Computed values

PbSnO3/Sr0.5Pb0.5SnO3 on PbSnO3(001)
functional: a dielectric-dependent hybrid+SOC
remark: this method failed a lab check: barrier for electrons
electron barrier from the first layer into the second: 0.114 eV

Nb6V2W (P-1)
functional: DFT-r2SCAN
states at the Fermi level per eV per atom of its element (Nb 4d): 0.78
states at the Fermi level per eV per atom of its element (V 3d): 0.92
states at the Fermi level per eV per atom of its element (W 5d): 0.53

RhSeF (P3m1)
functional: r2SCAN+rVV10 and r2SCAN
largest longitudinal e: 0.44 C/m²
largest longitudinal d: 6.2 pC/N
largest shear d: 4.3 pC/N
size of hydrostatic d: 9.9 pC/N
largest longitudinal g: 105 mV m/N
largest thickness coupling k2: 6.5 %

thortveitite-type In2Si2O7, Zr_{In}, 1 in every 8 substituted
functional: DFT (LDA)
remark: doubtful: it includes the strain energy of another functional's geometry
substitution energy: -3.64 eV

SrMnNiP2 (I-4m2)
functional: DFT-r2SCAN
field gradient Vzz (Sr): -1.55 ×10²¹ V/m²
field gradient's asymmetry (Sr): 0.00
quadrupole coupling size (Sr): 11.4 MHz
highest NQR line (Sr): 1.90 MHz
field gradient Vzz (Mn): 3.57 ×10²¹ V/m²
field gradient's asymmetry (Mn): 0.00

La2O3 (P-3m1), N migration by the interstitial mechanism, hexagonal, charge -3
functional: DFT-HSE06
migration barrier (within the (0 0 1) plane): 1.00 eV

Mn2Rh3Si (Cmmm)
functional: DFT-PBEsol
density of states within about 0.4 eV of the Fermi level: 0.454 states/eV per atom
spin polarisation near the Fermi level: 39.95 %
largest spin moment on one atom: 3.803 μB

VO (Pmmn)
functional: r2SCAN+U
electron mass (along b): 0.28 m_e
electron mass (along a): 3.7 m_e
electron mass (along c): 5.2 m_e

SrMn2S4 (Fdd2)
functional: DFT-r2SCAN
field gradient Vzz (Sr): 4.51 ×10²¹ V/m²
field gradient's asymmetry (Sr): 0.78
quadrupole coupling size (Sr): 33.3 MHz
highest NQR line (Sr): 5.26 MHz
field gradient Vzz (Mn): -1.90 ×10²¹ V/m²
field gradient's asymmetry (Mn): 0.92

FePd2Au2 (I4/mmm)
functional: DFT-r2SCAN
bulk modulus: 165 GPa

ordered LiIn0.5Al0.5 (F-43m), (110) facet
functional: DFT-r2SCAN
work function: 4.09 eV

Ca9Pd6H2 (R-3)
functional: DFT-r2SCAN
density: 4.32 g/cm³
cohesive energy: 3.44 eV/atom
states at Fermi level: 0.408 per eV per atom

Ba2NpI8 (C2/m)
functional: r2SCAN+U
nearest neighbours (Np–I): 3.00 Å
nearest neighbours (Ba–I): 3.32 Å

SiO2 (P6_322), uniaxially strained by -2.4% along [0001], zero transverse strain
functional: DFT-PBEsol
hole mass (harmonic mean over directions): 1.633 m_e
energy relative to the unstrained cell: 7.216 meV/atom
uniaxial stress, positive in tension: -5.691 GPa

UCoGe (Pnma)
functional: DFT-r2SCAN
site moments (U): 2.02 μB
site moments (Co): -1.38 μB
site moments (Ge): -0.07 μB

Mo3B2(110) [P4/mbm]/Cr2AlC(10-10) [P6_3/mmc] interface
functional: r2SCAN+rVV10
work of separation: 3.13 J/m²
shortest distance across: 2.22 Å
contact potential: 0.452 eV